Simulation summary

Within PET-MAD-S 1.6 (machine-learned potential), AlB2-type YB2 in P6/mmm is found to have a volume of the unit cell of 36.71 Å³ and a number of formula units Z of 1.

gamma-TiCu in P4/nmm, tetragonal was studied in DFT (PBEsol), where its volume of the unit cell (4 atoms) equals 55.31 Å³.

Within r2SCAN+D4, ZnAsSe2S in P-1, triclinic is found to have a volume of the unit cell of 229.0 Å³ and a number of atoms in the cell of 10.

SmMnGe in P4/nmm, tetragonal was studied in PET-OMat-S (machine-learned potential), where its volume of the unit cell (6 atoms) equals 120.1 Å³ and its volume per atom equals 20.02 Å³.

FeTaS2Se2 in P-6m2, hexagonal was studied in rVV10, where its volume of the unit cell (6 atoms) equals 118.8 Å³.

Within r2SCAN meta-GGA, GaGeSe in R-3m is found to have a volume of the unit cell (hexagonal axes) of 448.0 Å³ and a number of formula units Z of 6.

Within PET-OMat-S (machine-learned potential), ZnSn4SeTe4 in I4mm, tetragonal is found to have a volume of the unit cell of 605.8 Å³ and a number of formula units Z of 2.

ScGaIn6Al2N10 in C2, monoclinic was studied in r2SCAN+D3(BJ)+SOC, where its volume of the unit cell equals 549.5 Å³ and its number of formula units Z equals 2.